A neutral oxygen vacancy (V_O) in zinc silicate-III [Pnma] (8d site (0.16, 0.55, 0.8), O-rich conditions) was studied in DFT (r2SCAN), where its formation energy before geometry optimization equals 5.70 eV and its change in total magnetization equals 0.0 μB.

Within DFT (r2SCAN), a neutral Ni vacancy in ScNi2 [Fd-3m] (Ni-rich) is found to have a formation energy before geometry optimization of 2.30 eV and a change in total magnetization of 0.0 μB.

Within DFT (r2SCAN), a neutral iridium vacancy (V_Ir) in Ni7Ir [Fm-3m] (at the Ir-rich extreme) is found to have a formation energy before geometry optimization of 1.68 eV and a change in total magnetization of -0.3 μB.

A neutral Se vacancy in SiAs4Se8 [F-43m] (site 16e at 0.62 0.62 0.62, Se-rich) was studied in r2SCAN+rVV10, where its formation energy before geometry optimization equals 2.04 eV and its change in total magnetization equals 0.0 μB.

Within DFT (r2SCAN), a neutral Ti vacancy in rhombohedral BaTiO3 [R3m] (Ti-rich) is found to have a formation energy before geometry optimization of 17.12 eV and a change in total magnetization of 2 μB.

Within DFT (r2SCAN), a neutral S vacancy in Be2SeS [I-42d] (S-rich) is found to have a formation energy before geometry optimization of 5.60 eV and a change in total magnetization of 0.0 μB.

A neutral tin vacancy (V_Sn) in Ba2CaSnSe4 [P2/m] (at the Sn-rich extreme) was studied in r2SCAN+rVV10, where its formation energy before geometry optimization equals 2.89 eV and its change in total magnetization equals 0.0 μB.

Within DFT (r2SCAN), a neutral N vacancy in Ca3Al2N4 [C2/c] (site 8f at 0.12 0.32 0.02, N-rich) is found to have a formation energy before geometry optimization of 5.10 eV and a change in total magnetization of 1 μB.

A neutral Cr vacancy in tetragonal SrCrO3 [P4/mmm] (Cr-rich) was studied in r2SCAN+U (remark: Another defect let the crystal relax to a form that is 9 meV per atom lower, so the crystal may be unstable, though in a metal so small a gain may come from the sampling of k-points), where its formation energy before geometry optimization equals 9.95 eV.

A neutral zirconium vacancy (V_Zr) in ordered Hf0.875Zr0.125O2 [P1] (at the Zr-rich extreme) was studied in DFT (r2SCAN), where its formation energy before geometry optimization equals 18.50 eV and its change in total magnetization equals 2 μB.

A neutral titanium vacancy (V_Ti) in Ti5Ga4 [P6_3/mcm] (6g site at (0.28, 0, 0.25), under Ti-rich conditions) was studied in DFT (r2SCAN), where its formation energy before geometry optimization equals 2.63 eV and its change in total magnetization equals -2.9 μB.

Within DFT (r2SCAN), a neutral oxygen vacancy (V_O) in BaBi2Ta2O9 (barium bismuth tantalate) [I4/mmm] (oxygen-rich environment, lattice site 4d at (x, y, z) = (0, 0.5, 0.25)) (remark: Another defect let the crystal relax to a form that is 12 meV per atom lower, so the crystal is unstable at 0 K, and these numbers are for the undistorted form) is found to have a formation energy before geometry optimization of 4.39 eV and a change in total magnetization of 0.0 μB.